Computed values

- ZrSeS (P-4m2): DFT (r2SCAN) unit cell volume 606.2 Å³, number of formula units Z 8
- Cr2VAs2I2 (C2/m): DFT (PBEsol) unit-cell volume 313.4 Å³, number of formula units Z 2, volume per atom 22.39 Å³
- TaMoN (P4/nmm): TPSS unit-cell volume (6 atoms) 74.62 Å³, volume per atom 12.44 Å³
- boron phosphide (BP) (P-6m2): PBE+D3(BJ) unit-cell volume (Z = 1) 20.02 Å³
- ordered Hf0.5Ti0.5CrGe (P-62m): DFT (r2SCAN) unit cell volume (18 atoms) 283.7 Å³, volume per atom 15.76 Å³
- BaAu4Se3 (Cmcm): MACE-MPA-0 (machine-learned potential) conventional cell volume 790.1 Å³, number of atoms in the cell 32
- kuramite Cu3SnS4: DFT (r2SCAN) unit cell volume (16 atoms) 306.9 Å³, volume per atom 19.18 Å³
- CoPtNi (P3m1): MACE-MPA-0 (machine-learned potential) volume of the unit cell (3 atoms) 38.86 Å³
- zirconium germanate (ZrGeO4) (I4_1/amd): PET-MAD-S 1.6 (machine-learned potential) conventional cell volume 282.9 Å³, number of formula units Z 4
- CsRbGa2O4 (I-4): MACE-MPA-0 (machine-learned potential) cell volume 284.2 Å³, number of formula units Z 2, volume per atom 17.76 Å³
- silver orthoperiodate (Ag5IO6) (R-3c): optB88-vdW unit cell volume (hexagonal axes, Z = 6) 1006 Å³
- Ba2BiO4 (I4/mmm): DFT (r2SCAN) unit cell volume (14 atoms) 259.1 Å³
- CsNbOBr4 (C2): hybrid DFT (HSE06) volume of the conventional unit cell 496.3 Å³, number of atoms in the cell 14
- ZrPt3B (Pm-3m): DFT (PBEsol) cell volume (5 atoms) 75.77 Å³
- Li7MgCu4Ge3Si (P-42m): r2SCAN+rVV10 unit cell volume (16 atoms) 207.2 Å³
- Na3AlF6 (P21/c): vdW-DF2 volume of the unit cell 243.4 Å³, number of formula units Z 2
- NbWS5 (P1): r2SCAN+rVV10 volume of the unit cell 1366 Å³, number of atoms in the cell 70, volume per atom 19.52 Å³
- In3GaP4 (Cm): r2SCAN+D3(BJ)+SOC volume of the conventional unit cell 383.4 Å³, number of formula units Z 2
- rock-salt SrS (Fm-3m): PBE0 volume of the conventional unit cell (Z = 4) 219.7 Å³
- Ca2Zn2AsS2Cl (Imm2): PET-MAD-S 1.6 (machine-learned potential) unit cell volume (Z = 2) 359.5 Å³, volume per atom 22.47 Å³
- TiIrSi (Pnma): r2SCAN+SOC cell volume V 173.3 Å³, number of formula units Z 4
- ordered Sc0.75In0.25N (R-3m): PET-OMat-S (machine-learned potential) volume of the unit cell (hexagonal axes) 285.6 Å³, number of atoms in the cell 24, volume per atom 11.90 Å³
- Cu16Zn8ThGe7S32 (P-42m): B3LYP unit cell volume (64 atoms) 1295 Å³, volume per atom 20.24 Å³
- AsSbSeTe2 (P2_1/m): PET-OMAD-S+D3(BJ) (machine-learned potential) cell volume 260.1 Å³, number of formula units Z 2, volume per atom 26.01 Å³
- SrLaInO4 (Pca2_1): DFT (r2SCAN) unit cell volume 437.4 Å³, number of formula units Z 4
- niobium monosulfide (NbS) (P-6m2): MACE-MPA-0 (machine-learned potential) unit cell volume 30.99 Å³, number of formula units Z 1, volume per atom 15.49 Å³
- HgZnTe2 (R3m): DFT (PBEsol) cell volume (hexagonal axes) 372.0 Å³, number of atoms in the cell 12, volume per atom 31.00 Å³
- NaCaAs (Pnma): r2SCAN+rVV10 unit-cell volume 311.6 Å³, number of formula units Z 4, volume per atom 25.97 Å³
- ScClI2 (C2/m): PET-MAD-S 1.6+D3(BJ) (machine-learned potential) unit cell volume (Z = 4) 571.4 Å³
- L12 TiPt3 (Pm-3m): DFT (r2SCAN) unit cell volume (4 atoms) 60.27 Å³, volume per atom 15.07 Å³
- KPd2O3 (R-3m): DFT (r2SCAN) unit cell volume (hexagonal axes, 36 atoms) 597.6 Å³
- spinel CuV2S4: DFT (r2SCAN) unit cell volume 957.6 Å³, number of formula units Z 8